We ran r2SCAN on CuZn2MnS4 [#121] and found that its volume of the unit cell (Z = 2) is 308.8 Å³.
When BaC2O2N4·3H2O [P21/c] is calculated with r2SCAN+rVV10, the unit-cell volume is 743.0 Å³ and the number of formula units Z is 4.
We ran PBEsol on Rh7AsP3 [I4/mmm] and found that its unit cell volume is 658.2 Å³ and its number of atoms in the cell is 44.
When CdZnO2 [#160] is calculated with MACE-MPA-0+D3(BJ) (machine-learned potential), the volume of the unit cell (hexagonal axes) is 170.8 Å³ and the number of formula units Z is 3.
When HfTiC [#216] is calculated with rev-vdW-DF2, the unit cell volume is 714.2 Å³ and the number of formula units Z is 16.
When fcc yttrium dihydride is calculated with r2SCAN, the unit-cell volume (12 atoms) is 140.7 Å³.
We ran PBEsol on SnSi3Ge4 [#24] and found that its unit-cell volume is 730.7 Å³, its number of formula units Z is 4 and its volume per atom is 22.84 Å³.
When Hf5Ta2C6O2 [#166] is calculated with r2SCAN, the unit-cell volume (hexagonal axes, 90 atoms) is 1088 Å³.